12R-Mn₃CeBa₄O₁₂ by r2SCAN+U and HSE06 => strongest infrared line 553 cm-1, strongest infrared line's intensity 6603 km/mol, total infrared intensity 22215 km/mol, highest polar longitudinal frequency 746 cm-1
Al₂Rb₄S₅ (Pna2₁) by r2SCAN+rVV10 and r2SCAN => strongest infrared line 472 cm-1, strongest infrared line's intensity 906 km/mol, total infrared intensity 2948 km/mol, highest polar longitudinal frequency 519 cm-1
Ca₃Sr₅Si₄ (Pm) by r2SCAN => strongest infrared line 200 cm-1, strongest infrared line's intensity 1211 km/mol, total infrared intensity 7854 km/mol, highest polar longitudinal frequency 271 cm-1
AlGaAg₂O₄ (I-4) by r2SCAN => strongest infrared line 771 cm-1, strongest infrared line's intensity 1201 km/mol, total infrared intensity 4314 km/mol, highest polar longitudinal frequency 826 cm-1